Calculated properties

formula & space group & system & method & remark & S (300 K, doping 1e+18 cm⁻³) [μV/K] & S (300 K, doping 1e+19 cm⁻³) [μV/K] & S (300 K, doping 1e+20 cm⁻³) [μV/K] & S (300 K, doping 1e+21 cm⁻³) [μV/K] \\
\hline
ErB2C2 & P4/mbm & positive charge carriers (holes) & r2SCAN + spin-orbit coupling & The undoped crystal's own electrons and holes change the coefficient by 10 μV/K or more up to 10²¹ per cm³ at 300 K, up to 10²¹ at 600 K and up to 10²¹ at 900 K, and the second set's often at heavier doping and lower temperature too. Those values, of which some even have their sign reversed, hang on the overlap, and on giving electrons and holes the same relaxation time. r2SCAN can close a real gap. In the DFT code and without spin-orbit coupling, HSE06 gives these bands no gap & -6 & -6 & -6 & -7 \\